Mo2NiB2 (P4/mbm) by r2SCAN → unscreened plasma energy of free electrons 4.25 eV, least unscreened plasma energy over polarisations 4.00 eV, plasmonic quality −ε1/ε2 at 633 nm 0.02, sunlight absorbed by an opaque piece 41 %, daylight through a 10 nm film 19 %, width of hyperbolic range 0.00 eV
Ba4Hf3TiO12 (Amm2), at 600 K by r2SCAN → frequency below which heat is carried in 100 nm grains (50%) 117 cm-1, frequency below which heat is carried in 100 nm grains (90%) 335 cm-1
orthorhombic Ho₂Si₂O₇ (Pnma), 600 K by r2SCAN → lattice thermal conductivity 2.9 W/(m K), isotopically pure lattice thermal conductivity 2.9 W/(m K), lattice thermal conductivity in 100 nm grains 2.2 W/(m K), lattice thermal diffusivity 1.0 mm²/s, isochoric heat capacity 2.92 MJ/(m³ K), heat capacity weighted anharmonic linewidth percent of frequency 3.6
K5OCl (C2/c) by r2SCAN+rVV10 → mean Bader charge (K) 0.62 e, mean Bader charge (O) -1.54 e, mean Bader charge (Cl) -0.97 e
monoclinic Sr₃CaHf₄O₁₂ (Pm), Fe substitutional on Hf, crystallographic site 2c, frac. coords. [0.49, 0.25, 0.97] by HSE06 → transition level above valence band (+2/+1) 0.23 eV, transition level below conduction band (+2/+1) 5.68 eV, transition level above valence band (+1/0) 1.08 eV, transition level below conduction band (+1/0) 4.82 eV, transition level above valence band (0/-1) 1.15 eV, transition level below conduction band (0/-1) 4.75 eV
AgSbO3 (C2/m) by SCAN → magnetic moment 0.00 μB per atom
cubic YIrGa₃ (Pm3̄m) by r2SCAN → electrons per atom (filled shells, Y 4d) 2.3, band centre from the Fermi level (filled shells, Y 4d) -3.10 eV, electrons per atom (filled shells, Ir 5d) 8.0, band centre from the Fermi level (filled shells, Ir 5d) -3.21 eV, electrons per atom (filled shells, Ga 4s) 1.1, band centre from the Fermi level (filled shells, Ga 4s) -7.02 eV
orthorhombic TiNbOs (Cmcm), (001) facet by r2SCAN → work function 4.54 eV
trigonal Ca₆Au₂N₃Cl (P3̄m1) by r2SCAN → nearest neighbours (Ca–N) 2.43 Å, nearest neighbours (Ca–Cl) 2.95 Å, nearest neighbours (Ca–Au) 3.11 Å
tetragonal HfFe₂P₂ (I4/mmm) by r2SCAN → states at the Fermi level per eV per atom of its element (Hf 5d) 0.48, states at the Fermi level per eV per atom of its element (Fe 3d) 0.58, states at the Fermi level per eV per atom of its element (P 3p) 0.075
hexagonal perovskite Ba₅Nb₄O₁₅, 300 K by r2SCAN → frequency below which heat is carried (50%) 49 cm-1, frequency below which heat is carried (90%) 252 cm-1
orthorhombic Mg₆Rh₅Ir (Immm) by r2SCAN → mean Bader charge (Mg) 1.59 e, mean Bader charge (Rh) -1.51 e, mean Bader charge (Ir) -1.97 e
tetragonal Ta₄N₅(100)/orthorhombic chromium monoboride (010) interface by r2SCAN+rVV10 → work of separation 4.25 J/m², shortest distance across 1.94 Å, contact potential -0.77 eV
monoclinic CaAgTe₂ (C2/m) by r2SCAN → density 5.28 g/cm³, energy above competing phases 91 meV/atom, cohesive energy 3.28 eV/atom
RbNaIn2I8 (P-3) by r2SCAN+rVV10 → energy above hull 15 meV/atom, cohesive energy 2.52 eV/atom, density 4.34 g/cm³, formation energy with spin-orbit coupling -0.933 eV/atom
orthorhombic YAgSe₂ (P2₁2₁2₁), (001) facet, Se termination above YAg, Se and Se, from the bulk band edges by r2SCAN → surface ionization energy 5.93 eV
Cs2ThCl6 (P-3m1) by r2SCAN+rVV10 (remark: without LO-TO splitting) → highest zone-center phonon 306 cm⁻¹
PtSe (R3m), +2% biaxial strain in the (0001) plane by r2SCAN → strain normal to the (0001) plane -2.003 %
tetragonal Hf₅Ru₄Pd (P4/mmm) by r2SCAN → electrons per atom (filled shells, Hf 5d) 2.8, band centre from the Fermi level (filled shells, Hf 5d) -3.02 eV, electrons per atom (filled shells, Ru 4d) 7.4, band centre from the Fermi level (filled shells, Ru 4d) -2.88 eV, electrons per atom (filled shells, Pd 4d) 9.2, band centre from the Fermi level (filled shells, Pd 4d) -3.85 eV
orthorhombic Ta₂Sb₂S₇ (Imm2), vacant S site, Wyckoff position 4d (0, 0.31, 0.18) by r2SCAN+rVV10 with HSE06 band edges (remark: further charges may be stable) → transition level above valence band (0/-2) 0.65 eV, transition level below conduction band (0/-2) 0.00 eV
SrLa3Ti4O12 (P1) by HSE06 → sizes of the largest moments within atomic spheres (Ti) 0.66 μB
Na3MoO4Cl (P4/nmm), at 300 K by r2SCAN → median free path (heat carriers) 4.9 nm, median speed (heat carriers) 2.2 km/s
tetragonal VIr₂Zn (P4/mmm), -1% (001) biaxial strain by HSE06 (remark: without LO-TO splitting) → highest zone-center phonon 308 cm⁻¹
monoclinic K₃PmCl₆ (P2₁/c) by r2SCAN+rVV10 → volume 30.8 Å³ per atom
triclinic CaAsP₂ (P1̄) by GW (G0W0 from HSE06) → theoretical least direct gap 0.56 eV, quasiparticle weight at valence top 0.76, quasiparticle weight at conduction bottom 0.77
monoclinic Mn₃Sc₃S₈ (C2/m) by r2SCAN → electron effective mass 2.00 electron masses
orthorhombic PbGaO(BO₃) (Pnma), electrons as charge carriers by HSE06 + SOC → highest power factor over relaxation time (300 K) 17 ×10¹⁰ W/(m K² s), highest power factor over relaxation time (600 K) 31 ×10¹⁰ W/(m K² s), highest power factor over relaxation time (900 K) 41 ×10¹⁰ W/(m K² s)
orthorhombic Pd₅Cu₆Zn (Immm) by r2SCAN → interband ε2 (3 eV) 10, interband ε2 (5 eV) 5.6
monoclinic Nb₂Se (C2/m) by r2SCAN → superconducting gap 0.47 meV, gap spread 47 %, London penetration depth 100 nm, coherence length 79 nm, Sommerfeld coefficient with phonon enhancement 6.0 mJ/(K² mol of formula units), states of both spins at Fermi level 0.52 per eV per atom
chrysoberyl-type beryllium chromite by r2SCAN+U → nearest neighbours (Be–O) 1.57 Å, nearest neighbours (Cr–O) 1.97 Å
monoclinic Ba₂Lu(BO₃)₂Cl (P2₁/m) by r2SCAN shifted to the HSE06 gap → onset of direct absorption at 1 per μm 6.40 eV, theoretical onset above band gap 0.58 eV, onset of direct absorption at 10 per μm 7.48 eV, direct absorption at 589 nm 0.00 per μm, efficiency of an ideal solar cell 0.5 μm thick by direct absorption 0.0 %
BaP2TeO8 (C2/m) by r2SCAN → shear modulus 29.8 GPa, Young's modulus 75.9 GPa, Poisson ratio 0.27, density 4.21 g/cm³, hydrostatic bulk modulus 47.1 GPa, universal anisotropy index 1.6